Computed values

| Formula | Case | Theory | Remark | Seebeck coefficient at 600 K (doping 1e+18 per cm³) [μV/K] | Seebeck coefficient at 600 K (doping 1e+19 per cm³) [μV/K] | Seebeck coefficient at 600 K (doping 1e+20 per cm³) [μV/K] | Seebeck coefficient at 600 K (doping 1e+21 per cm³) [μV/K] |
|---|---|---|---|---|---|---|---|
| rock-salt zirconium(IV) carbide | conduction-band electrons | r2SCAN + SOC | The undoped crystal's own electrons and holes change the coefficient by 10 μV/K or more up to 10²¹ per cm³ at 300 K, up to 10²¹ at 600 K and up to 10²¹ at 900 K, and the second set's often at heavier doping and lower temperature too. Those values hang on the overlap, and on giving electrons and holes the same relaxation time. r2SCAN can close a real gap. HSE06 gives these bands no gap | -14 | -14 | -15 | -19 |